{"formula": "ordered Ga0.2Al0.8Sb", "sg": "Imm2", "xc": "the study of doping limits (r2SCAN, against HSE06's band edges)", "n-type doping limit below the conduction-band bottom [eV]": 0.01, "p-type doping limit above the valence-band top [eV]": -0.56, "lower doping limit [eV]": -0.56}